formula, symmetry, functional, result
bcc Cr(111)/trigonal CaZn2P2(0001) interface, -, r2SCAN+rVV10, minimum interfacial distance 2.52 Å; dipole-induced potential shift at the interface -0.156 eV
ZrSnSb, P4/nmm, r²SCAN, absorption cross section per unit volume of a small sphere in water from 400 to 700 nm 8.7 μm²/μm³; absorption cross section per unit volume of a small sphere in water from 700 to 1350 nm 5.9 μm²/μm³
C15H18O4S, P-1, r2SCAN+rVV10, calculated band gap 3.88 eV
Cd0.1875Mg0.8125S0.6875Se0.3125/GaAs on GaAs(110), -, HSE06 + spin-orbit coupling, valence band discontinuity ΔE_v (positive if higher in Cd0.1875Mg0.8125S0.6875Se0.3125) -1.941 eV; calculated energy gap of Cd0.1875Mg0.8125S0.6875Se0.3125 3.441 eV; calculated energy gap of GaAs 1.304 eV